First-principles data

| Crystal | Symmetry | Theory | Net magnetic moment [μB/formula unit] |
|---|---|---|---|
| triclinic Ge2Te3 | P-1 | r2SCAN | 0.00 |